Compound & Space group & Case & Theory & Remark & Total energy referenced to the ferromagnetically initialised calculation [meV per V atom] \\
\hline
VPt$_2$S$_6$ & R$\bar{3}$ & NM calculation & DFT-r2SCAN & doubtful: it includes the strain energy of another functional's geometry & 406.8 \\